First-principles data

We ran r2SCAN on the V(N)-Al(Ga) associate in alpha-gallium nitride and found that its lowest energy found relative to the nearest pair (charge +3, 3.23 Å apart) is -0.24 eV, its lowest energy found relative to the nearest pair (charge +3, 3.73 Å apart) is -0.28 eV, its lowest energy found relative to the nearest pair (charge +3, 3.74 Å apart) is -0.21 eV and its lowest energy found relative to the nearest pair (charge +3, 4.54 Å apart) is -0.19 eV. We ran r2SCAN on the Sc(Al)-S(N) associate in 2H-aluminum nitride and found that its lowest energy found relative to the nearest pair (charge +1, 3.08 Å apart) is -0.23 eV, its lowest energy found relative to the nearest pair (charge +1, 3.64 Å apart) is -0.07 eV and its lowest energy found relative to the nearest pair (charge +1, 4.37 Å apart) is 0.10 eV.